With r²SCAN, we obtain for IrN2 (P21/c) a highest polar longitudinal frequency of 860 cm-1. Calculations on Sr3AgSbO6 (R-3c) with r²SCAN yield a highest polar longitudinal frequency of 620 cm-1. With r²SCAN, we obtain for Cu3POSe3 (Cm) a highest polar longitudinal frequency of 1019 cm-1. With r²SCAN, we obtain for ordered ZnSe0.75S0.25 (P-43m) a highest polar longitudinal frequency of 305 cm-1. Calculations on MgMnGa2O6 (R3) with r²SCAN+U and HSE06 yield a highest polar longitudinal frequency of 740 cm-1. With r²SCAN, we obtain for ν-DyBO3 a highest polar longitudinal frequency of 1486 cm-1. With r²SCAN and r²SCAN+rVV10, we obtain for Sc2Te3 (P21/m) a highest polar longitudinal frequency of 273 cm-1. With r²SCAN, we obtain for double perovskite La2MgPtO6 a highest polar longitudinal frequency of 676 cm-1. Calculations on CrH2P3O10 (P21/c) with r²SCAN+U and HSE06 yield a highest polar longitudinal frequency of 3496 cm-1. With r²SCAN, we obtain for Ag2Hf(PO4)2 (P-3) a highest polar longitudinal frequency of 1219 cm-1. Calculations on Gd3NiAlS7 (P63) with r²SCAN and HSE06 yield a highest polar longitudinal frequency of 499 cm-1. Calculations on PrZr2F11 (Ibam) with r²SCAN yield a highest polar longitudinal frequency of 648 cm-1. Calculations on Cu3Mg2SbO6 (R-3c) with r²SCAN yield a highest polar longitudinal frequency of 774 cm-1. With r²SCAN and r²SCAN+rVV10, we obtain for Sr2GeSe2S2 (Ama2) a highest polar longitudinal frequency of 392 cm-1. Calculations on CaMg2P2 (P-3m1) with r²SCAN yield a highest polar longitudinal frequency of 401 cm-1. With r²SCAN, we obtain for Ruddlesden-Popper SrLa2Al2O7 (I4/mmm) a highest polar longitudinal frequency of 807 cm-1.